Computed values

* kolbeckite (ScPO4·2H2O), (10-1) facet: r2SCAN+rVV10 surface energy 0.7 J/m²
* Sr3Al2Sb4 (No. 15): r2SCAN+rVV10 gap slope with pressure -32.3 meV/GPa, theoretical gap slope with log volume 1.27 eV, theoretical least direct gap slope with log volume 1.39 eV, hydrostatic bulk modulus 39.2 GPa
* LaZrSbO6 (P312): r2SCAN shifted to the HSE06 gap refractive index at 589 nm (across c) 1.97, refractive index at 589 nm (along c) 1.90
* 4H-SiC, N–vacancy pair moving on the C sublattice, -1 charge state: CCSD(T) embedded in RPA+ (remark: The region's orbitals weren't clearly set apart from the rest in both structures, so the two regions may not be alike; this method missed its lab check) migration barrier (within the (0 0 1) plane) 3.86 eV
* Ba2B2O5 (No. 14): r2SCAN+SOC r2SCAN gap with the coupling 4.62 eV
* Sc4Pt5Zn (No. 123): r2SCAN nearest neighbours (Pt–Zn) 2.71 Å, nearest neighbours (Sc–Pt) 2.78 Å
* ordered Hg0.2Zn0.8Te (No. 160), +3% uniaxial strain along [1-100]: MACE-MPA-0 (machine-learned potential) lowest optical phonon at the zone centre (negative if imaginary) 22.71 cm⁻¹
* Sr3Ta2O8 (C2/c), at 600 K: r2SCAN cubic forces at classical thermal displacements percent of harmonic 21, four phonon percent of heat carrying phonons scattering 8, tunnelling percent of conductivity 25
* film of hexagonal LiPd (10-10) on cubic Ho2O3 (110): r2SCAN+rVV10 shortest distance across 1.78 Å, interface dipole 1.43 eV
* AlOCl (No. 59): r2SCAN+rVV10 and r2SCAN strongest infrared line 350 cm-1, strongest infrared line's intensity 661 km/mol, total infrared intensity 1716 km/mol, highest polar longitudinal frequency 810 cm-1
* Ba4Nb14O23 (No. 65): r2SCAN (remark: has imaginary modes; without LO-TO splitting) top optical phonon 639 cm⁻¹
* CuAlTeSe (Cc), electrons: HSE06+SOC highest power factor over relaxation time (with a coefficient of at least 100 microvolt per K, 300 K) 1.6 ×10¹⁰ W/(m K² s)
* Cs2KNpO5 (No. 71): r2SCAN shifted to the HSE06 gap onset of direct absorption at 1 per μm 4.09 eV, theoretical onset above band gap 1.04 eV, onset of direct absorption at 10 per μm 4.12 eV, direct absorption at 589 nm 0.00 per μm, efficiency of an ideal solar cell 0.5 μm thick by direct absorption 0.5 %
* BaAg2ZrS4 (I222): r2SCAN+SOC undoped conductivity over relaxation time (600 K) 0.00012 ×10¹⁸ per Ω m s, undoped conductivity over relaxation time (900 K) 0.0077 ×10¹⁸ per Ω m s
* antiperovskite Co3CuN: LDA (remark: doubtful) energy of formation -0.1 eV per atom
* C10H6O4N4 (Fmmm): r2SCAN+rVV10 electron mass (along c) 0.66 m_e, electron mass (along b) 5.6 m_e, electron mass (along a) 8.0 m_e